Simulation summary

| Crystal | Space group | Method | Remark | Magnetic moment [μB per atom] |
|---|---|---|---|---|
| cobalt vanadium selenide CoV2Se4 | C2/m, #12 | r²SCAN | the magnetic order is undecided | 0.00 |